First-principles data

crystal  space group  theory  remark  net magnetic moment [μB per atom]
Ba4Mo8N17  P312  PBEsol  -  0.00
stannite Cu2ZnSiTe4  -  r2SCAN+rVV10  -  0.00
Ni3V2S6  P-31m  r²SCAN  -  0.17
K4Au7Ge2  R-3m  PBE  -  0.00
Lu2CI2  R-3m  r2SCAN+rVV10  -  0.00
TlCuS  Pnma  r2SCAN+rVV10  -  0.00
Ho2NiAu2Sb2  P-4m2  PBEsol  4f moments left out  0.00
Sr2PbHf2O7  I4/mmm  r²SCAN  -  0.00